Calculations on Pr2Co12P7 (P-6) with r2SCAN yield a conventional cell volume of 259.6 Å³ and a number of formula units Z of 1. Calculations on Heusler TiMnCo2 (Fm-3m) with PBE yield a unit cell volume of 199.4 Å³ and a number of atoms in the cell of 16.